Simulation summary

crystal, symmetry, system, method, lattice strain Δd/d0 of the (110) planes [%]
tetragonal TiSiC2, "P-4m2, #115", -1.6% biaxial strain in the (110) plane, DFT (PBEsol), 2.157